Computed values

When V2Hf (I4/mmm, tetragonal) is calculated with HSE06 hybrid DFT, the unit cell volume (6 atoms) is 97.73 Å³.

We ran DFT (PBE) on W3Ta2 (C2/m, monoclinic) and found that its unit cell volume is 167.2 Å³ and its number of atoms in the cell is 10.

We ran HSE06 hybrid DFT on rhombohedral PSN (R3, rhombohedral) and found that its unit cell volume (hexagonal axes) is 409.5 Å³, its number of formula units Z is 3 and its volume per atom is 13.65 Å³.

When FeSi-type cobalt monosilicide is calculated with DFT (PBEsol), the unit cell volume (Z = 4) is 85.12 Å³.

When CaF2-type cobalt disilicide is calculated with DFT-LDA, the unit cell volume (Z = 4) is 147.7 Å³ and the volume per atom is 12.31 Å³.

When Ru3Mo3Al2 (R32) is calculated with HSE06 hybrid DFT, the unit cell volume (hexagonal axes) is 341.7 Å³ and the number of atoms in the cell is 24.

When L21 SnRu2Ti is calculated with DFT (PBEsol), the unit cell volume is 240.9 Å³ and the number of formula units Z is 4.

We ran WC on paraelectric lithium metaniobate and found that its unit cell volume (hexagonal axes) is 321.0 Å³, its number of formula units Z is 6 and its volume per atom is 10.70 Å³.

We ran BEEF-vdW on Zr2Hf2C (C2/m, monoclinic) and found that its unit cell volume (Z = 2) is 192.0 Å³ and its volume per atom is 19.20 Å³.

We ran DFT-LDA on TiTaSi4 (Amm2, orthorhombic) and found that its unit cell volume is 167.7 Å³ and its number of formula units Z is 2.

We ran HSEsol on VMg2BiO6 (Pnma, orthorhombic) and found that its unit cell volume is 514.8 Å³ and its number of atoms in the cell is 40.

When Ir2FeInO7 (Imma, orthorhombic) is calculated with r2SCAN meta-GGA (remark: not the ground state; doubtful), the unit cell volume (44 atoms) is 479.9 Å³ and the volume per atom is 10.91 Å³.